HSE06 hybrid DFT predicts that a (110)-oriented Al2Cu2STe3 surface (space group C2) (top layer Te, then Al, from the bulk band edges) has a CBM depth below vacuum of 3.71 eV. r2SCAN meta-GGA predicts that a (11-20)-oriented Na2O6TeZr surface (space group R-3) (11.1 Å film) has a CBM depth below vacuum of 4.03 eV. r2SCAN+rVV10 predicts that a (010)-oriented alpha-As2Se3 surface (top layer Se, then Se and As, from the bulk band edges) has a CBM depth below vacuum of 3.97 eV. HSE06 hybrid DFT predicts that a (100)-oriented Ba4O12TiZr3 surface (space group P4/mmm) (top layer Ba4O4, then Zr3TiO8, from the bulk band edges) has a CBM depth below vacuum of 1.02 eV. r2SCAN meta-GGA gives the (103) surface of La2Mn2O3Se2 (space group I4/mmm) (ending in MnO over Se, from the bulk band edges) a CBM depth below vacuum of 2.61 eV. r2SCAN+rVV10 predicts that a (010)-oriented CdHgSe2 surface (space group Cm) (top layer CdHgSe2, then CdHgSe2, from the bulk band edges) has a CBM depth below vacuum of 5.57 eV. r2SCAN meta-GGA predicts that a sheet of InSbSe3 (remark: doubtful) has a CBM depth below vacuum of 4.51 eV. vdW-DF-C09 predicts that a two-dimensional crystal of I2S2Ti (space group P-1) (2 layers) has a CBM depth below vacuum of 5.08 eV.